DFT results

Q: What does r²SCAN+rVV10 give for C9H20N2O4 in Cmc21?
A: The C 2p PDOS per atom integrated over occupied states is 3.0, the centre of gravity of the occupied C 2p states with respect to the top of the valence band is -4.26 eV, the H 1s PDOS per atom integrated over occupied states is 0.7, the centre of gravity of the occupied H 1s states with respect to the top of the valence band is -4.89 eV, the O 2p PDOS per atom integrated over occupied states is 4.6 and the centre of gravity of the occupied O 2p states with respect to the top of the valence band is -3.03 eV.

Q: What does r²SCAN give for Ti6CrFe5 in Immm?
A: The Ti 3d PDOS per atom integrated over occupied states is 2.9, the mean energy of the filled titanium 3d states measured from the Fermi level is -1.96 eV, the Cr 3d PDOS per atom integrated over occupied states is 5.1, the mean energy of the filled chromium 3d states measured from the Fermi level is -2.05 eV, the Fe 3d PDOS per atom integrated over occupied states is 6.9 and the mean energy of the filled iron 3d states measured from the Fermi level is -2.01 eV.

Q: What does r²SCAN give for intermetallic La$_4$PdAgAu$_2$ in R-3m?
A: The Ag 4d PDOS per atom integrated over occupied states is 9.7, the mean energy of the filled silver 4d states measured from the Fermi level is -5.01 eV, the Au 5d PDOS per atom integrated over occupied states is 9.5 and the mean energy of the filled gold 5d states measured from the Fermi level is -4.89 eV.

Q: What does r²SCAN+U give for Na4CuMo3O12 in P-1?
A: The Cu 3d PDOS per atom integrated over occupied states is 9.1, the centre of gravity of the occupied Cu 3d states with respect to the top of the valence band is -2.91 eV, the Mo 4d PDOS per atom integrated over occupied states is 3.4, the centre of gravity of the occupied Mo 4d states with respect to the top of the valence band is -3.72 eV, the O 2p PDOS per atom integrated over occupied states is 4.9 and the centre of gravity of the occupied O 2p states with respect to the top of the valence band is -2.09 eV.

Task: estimate the r²SCAN result for intermetallic ZrCoRhGa in F-43m.
Answer: Ga 4s PDOS per atom integrated over occupied states 1.2, mean energy of the filled gallium 4s states measured from the Fermi level -7.36 eV, Ga 4p PDOS per atom integrated over occupied states 2.5 and mean energy of the filled gallium 4p states measured from the Fermi level -3.34 eV

Task: estimate the r²SCAN result for LaYSb2O8 in I-4.
Answer: La 5d PDOS per atom integrated over occupied states 1.1, centre of gravity of the occupied La 5d states with respect to the top of the valence band -2.45 eV, La 4f PDOS per atom integrated over occupied states 0.2, centre of gravity of the occupied La 4f states with respect to the top of the valence band -1.48 eV, Y 4d PDOS per atom integrated over occupied states 1.1 and centre of gravity of the occupied Y 4d states with respect to the top of the valence band -2.43 eV

Q: What does r²SCAN give for the strontium platinum copper antimonide Sr$_2$Pt$_4$CuSb$_3$ in P-4m2?
A: The Sb 5p PDOS per atom integrated over occupied states is 3.7 and the mean energy of the filled antimony 5p states measured from the Fermi level is -3.95 eV.

Q: What does r²SCAN+U give for the potassium indium plutonium iodide KIn$_2$PuI$_6$ in R3?
A: The K 3p PDOS per atom integrated over occupied states is 6.0, the centre of gravity of the occupied K 3p states with respect to the top of the valence band is -13.76 eV, the In 5s PDOS per atom integrated over occupied states is 2.0, the centre of gravity of the occupied In 5s states with respect to the top of the valence band is -2.77 eV, the In 5p PDOS per atom integrated over occupied states is 0.9 and the Pu 6d PDOS per atom integrated over occupied states is 2.0.

Q: What does r²SCAN give for the barium gold gallium antimonide Ba$_2$Au$_4$Ga$_3$Sb in P-4m2?
A: The Ba 5p PDOS per atom integrated over occupied states is 6.0, the mean energy of the filled barium 5p states measured from the Fermi level is -13.76 eV, the Au 5d PDOS per atom integrated over occupied states is 9.6, the mean energy of the filled gold 5d states measured from the Fermi level is -4.96 eV, the Ga 4s PDOS per atom integrated over occupied states is 1.6 and the mean energy of the filled gallium 4s states measured from the Fermi level is -6.14 eV.

Task: estimate the r²SCAN+rVV10 result for the cesium thallium niobium oxide CsTl$_2$NbO$_4$ in Pmn2$_1$.
Answer: Cs 5p PDOS per atom integrated over occupied states 5.9, centre of gravity of the occupied Cs 5p states with respect to the top of the valence band -7.92 eV, Tl 6s PDOS per atom integrated over occupied states 1.7, centre of gravity of the occupied Tl 6s states with respect to the top of the valence band -3.82 eV, Tl 6p PDOS per atom integrated over occupied states 0.7 and centre of gravity of the occupied Tl 6p states with respect to the top of the valence band -3.17 eV

Task: estimate the r²SCAN result for the titanium niobium indium carbide Ti$_3$NbIn$_2$C$_2$ in P3m1.
Answer: In 5p PDOS per atom integrated over occupied states 2.3, mean energy of the filled indium 5p states measured from the Fermi level -2.91 eV, C 2p PDOS per atom integrated over occupied states 3.3 and mean energy of the filled carbon 2p states measured from the Fermi level -3.71 eV

Q: What does r²SCAN give for the gadolinium bismuth oxide Gd$_2$Bi$_2$O$_7$ in Fd-3m?
A: The Gd 5d PDOS per atom integrated over occupied states is 1.1, the mean energy of the filled gadolinium 5d states measured from the Fermi level is -3.94 eV, the Gd 4f PDOS per atom integrated over occupied states is 7.1, the mean energy of the filled gadolinium 4f states measured from the Fermi level is -4.35 eV, the Bi 6s PDOS per atom integrated over occupied states is 1.4 and the mean energy of the filled bismuth 6s states measured from the Fermi level is -9.12 eV.

Task: estimate the r²SCAN result for intermetallic MoCoNi$_2$ in Cmcm.
Answer: Mo 4d PDOS per atom integrated over occupied states 5.4, mean energy of the filled molybdenum 4d states measured from the Fermi level -3.46 eV, Co 3d PDOS per atom integrated over occupied states 7.8, mean energy of the filled cobalt 3d states measured from the Fermi level -2.72 eV, Ni 3d PDOS per atom integrated over occupied states 8.8 and mean energy of the filled nickel 3d states measured from the Fermi level -2.50 eV

Task: estimate the r²SCAN+rVV10 result for Y$_8$GaGe$_3$Te$_4$ in R-3m.
Answer: Ge 4s PDOS per atom integrated over occupied states 1.4, mean energy of the filled germanium 4s states measured from the Fermi level -7.82 eV, Ge 4p PDOS per atom integrated over occupied states 3.3, mean energy of the filled germanium 4p states measured from the Fermi level -1.38 eV, Te 5s PDOS per atom integrated over occupied states 1.6 and mean energy of the filled tellurium 5s states measured from the Fermi level -11.80 eV

Q: What does r²SCAN+rVV10 give for C$_{10}$H$_6$N$_2$O$_4$S$_2$ in P2$_1$/c?
A: The N 2p PDOS per atom integrated over occupied states is 2.9, the centre of gravity of the occupied N 2p states with respect to the top of the valence band is -5.39 eV, the S 3p PDOS per atom integrated over occupied states is 3.7 and the centre of gravity of the occupied S 3p states with respect to the top of the valence band is -4.26 eV.

Task: estimate the r²SCAN+U+rVV10 result for the rubidium sodium iron bromide RbNaFe$_2$Br$_8$ in C2/m.
Answer: Rb 4p PDOS per atom integrated over occupied states 6.0, centre of gravity of the occupied Rb 4p states with respect to the top of the valence band -9.36 eV, Fe 3d PDOS per atom integrated over occupied states 5.9, centre of gravity of the occupied Fe 3d states with respect to the top of the valence band -5.43 eV, Br 4p PDOS per atom integrated over occupied states 5.5 and centre of gravity of the occupied Br 4p states with respect to the top of the valence band -1.34 eV